{"compound": "GeSeF", "space_group": "C2/m", "method": "r2SCAN+rVV10", "elastic constant (C11) [GPa]": 26.5, "elastic constant (C12) [GPa]": 3.7, "elastic constant (C13) [GPa]": 4.6, "elastic constant (C22) [GPa]": 108, "elastic constant (C23) [GPa]": 11.6, "elastic constant (C33) [GPa]": 20.4}
{"compound": "PtAuGa2", "space_group": "C2/m", "method": "DFT (r2SCAN)", "elastic constant (C46) [GPa]": 3.8}